Simulation summary

Hf5Sn3B in P63/mcm; DFT (r2SCAN); G-modulus: 85 GPa; Young's modulus (Y): 207 GPa
Pd2SnRuTe6 in Pnma; r2SCAN+rVV10; average volume per atom: 25 Å³/atom
Tl3WBr2Cl6 in P-1; hybrid DFT (HSE06); computed band gap Eg: 0.9 eV
Ti4WV3C4 in R3m; PET-OMAD-S (machine-learned potential) (remark: without LO-TO splitting); highest Γ-point phonon frequency: 740 cm-1